At the r²SCAN level, tetragonal AgLi$_{2}$F$_{6}$ in P4$_{2}$/mnm shows an energy cost of F$_{2}$ loss of 0.27 eV per molecule and a first-step weight loss due to F$_{2}$ release of 8.1 %.